First-principles data

At the DFT (PBEsol) level, GeIn2S2Te2 (I-4m2, no. 119) shows a unit cell volume of 347.4 Å³ and a number of atoms in the cell of 14.

At the r2SCAN meta-GGA level, CaAl4As4S (R-3m) shows a unit cell volume (hexagonal axes) of 643.2 Å³, a number of atoms in the cell of 30 and a volume per atom of 21.44 Å³.

According to SG4, Cu2CdPbS2Se2 (C2) has a unit cell volume of 369.4 Å³, a number of atoms in the cell of 16 and a volume per atom of 23.09 Å³.

According to r2SCAN meta-GGA, the V-Fe-Ir compound VFe4Ir (F-43m, no. 216) has a unit cell volume of 301.4 Å³ and a number of atoms in the cell of 24.

At the DFT (PBEsol) level, Th2B3C2 (Cmmm, no. 65) shows a unit cell volume (14 atoms) of 184.0 Å³ and a volume per atom of 13.14 Å³.

At the MACE-MPA-0 (machine-learned potential) level, Sr2RuSnO6 (strontium ruthenium tin oxide) (P4/mbm, no. 127) shows a unit cell volume (20 atoms) of 262.7 Å³.

According to r2SCAN0, Pb4(BO3)2(SO4) (P21/c) has a unit cell volume of 991.4 Å³ and a number of atoms in the cell of 68.

At the r2SCAN meta-GGA level, Ba2La8Al2O2N3 (P4/mmm) shows a unit cell volume (Z = 1) of 426.7 Å³ and a volume per atom of 25.10 Å³.

At the GFN1-xTB (tight binding) level, MgCu2I4 (magnesium copper iodide) (I-42m, no. 121) shows a unit cell volume of 462.1 Å³ and a number of formula units Z of 2.

According to r2SCAN meta-GGA, KTiON (Pbca) has a unit cell volume of 1051 Å³ and a number of atoms in the cell of 64.

At the r2SCAN meta-GGA level, the V-Ir compound VIr2 (Pnma, no. 62) shows a unit cell volume of 165.1 Å³ and a number of formula units Z of 4.

At the DFT (PBE) level, Cs2HgTe2 (cesium mercury telluride) (Ibam, no. 72) shows a unit cell volume of 1067 Å³ and a number of formula units Z of 4.

At the DFT (PBE) level, SbAgSn2Al2 (P-6m2, no. 187) shows a unit cell volume of 137.9 Å³ and a number of atoms in the cell of 6.

At the r2SCAN+rVV10 level, Mo17TcS36 (molybdenum technetium sulfide) (Amm2, no. 38) shows a unit cell volume of 1952 Å³ and a number of formula units Z of 2.

According to MACE-MPA-0 (machine-learned potential), La4Ag2O (lanthanum silver oxide) (I4/mmm, no. 139) has a unit cell volume of 386.9 Å³ and a number of atoms in the cell of 14.

According to HSE06 hybrid DFT, the Sr-Ni-Ga compound SrNi2Ga2 (I4/mmm, no. 139) (remark: doubtful: it relaxed to a cell whose proportions differ from the given one's by over 8%) has a unit cell volume (10 atoms) of 184.8 Å³.

According to SevenNet-l3i5 (machine-learned potential), Li2TaNbSe6 (R3) has a unit cell volume (hexagonal axes) of 678.3 Å³ and a number of formula units Z of 3.

At the r2SCAN meta-GGA level, the Th-Fe-Al compound ThFe2Al10 (Cmcm, no. 63) shows a unit cell volume of 816.9 Å³ and a number of atoms in the cell of 52.

At the r2SCAN meta-GGA level, Am2AuP2O (C2/m, no. 12) shows a unit cell volume (24 atoms) of 474.2 Å³.

At the r2SCAN meta-GGA level, full-Heusler Ru2NbGa shows a unit cell volume (16 atoms) of 233.4 Å³ and a volume per atom of 14.59 Å³.

According to HSEsol, TlAgTe (thallium silver telluride) (Pnma, no. 62) has a unit cell volume of 325.8 Å³, a number of atoms in the cell of 12 and a volume per atom of 27.15 Å³.

According to PET-OMAD-S (machine-learned potential), HgAl2Se4 (mercury aluminum selenide) (C2, no. 5) has a unit cell volume (14 atoms) of 354.0 Å³.

At the r2SCAN meta-GGA level, CaWO4 (calcium tungsten oxide) (I41/a, no. 88) shows a unit cell volume (24 atoms) of 314.1 Å³.

At the rigid-ion Morse (force field) level, alpha-quartz SiO2 (P3221, no. 154) shows a unit cell volume (9 atoms) of 114.1 Å³ and a volume per atom of 12.68 Å³.